Simulation summary

We ran the Bethe-Salpeter equation for an X-ray absorption spectrum (on r²SCAN's bands) on BrHO [P2$_{1}$2$_{1}$2$_{1}$, no. 19] (element: O) and found that its BSE-calculated cross-section σ at the first peak of the oxygen K-edge NEXAFS spectrum is 3.401 Mb.
When an isolated sheet of SSeW (bilayer, one layer rotated by 180°, S directly above W) is calculated with DFT (LDA), the interlayer binding energy of the bilayer is 0.215 J/m².
When HfV [P$\bar{6}$m2, no. 187] is calculated with DFT-PBE, the density of electronic states g(E) within roughly 0.2 eV on either side of the Fermi level is 1.385 states/eV per atom, the average v$_{F}$ is 2.412 10⁵ m/s, the spin polarization around the Fermi energy is 48.72 % and the max. atomic spin moment m$_{s}$ is 0.959 Bohr magnetons.
When AgNO$_{3}$·H$_{2}$O [P1, no. 1] is calculated with r²SCAN+D4, the magnetic moment per atom is 0.00 μB per atom.